Calculated properties

r²SCAN predicts that NaAlP (C2/m) has a V/N of 21.6 Å³ per atom.

r²SCAN+rVV10 gives C10H15N5O2 (P-1) a V/N of 8.5 Å³ per atom.